crystal & symmetry & functional & result \\
\hline
Ni8Ge & I4/mmm & r²SCAN & rms displacement of Ni along c at 298 K 0.067 Å; Ni RMS displacement ⊥ c at 298 K 0.067 Å; rms displacement of Ge along c at 298 K 0.066 Å; Ge RMS displacement ⊥ c at 298 K 0.071 Å \\
Y2Rh4Ge3 & Cmce & r²SCAN & PDOS(E_F) of yttrium 4d orbitals per eV per atom of Y 0.48; PDOS(E_F) of rhodium 4d orbitals per eV per atom of Rh 0.41; PDOS(E_F) of germanium 4s orbitals per eV per atom of Ge 0.035; PDOS(E_F) of germanium 4p orbitals per eV per atom of Ge 0.32 \\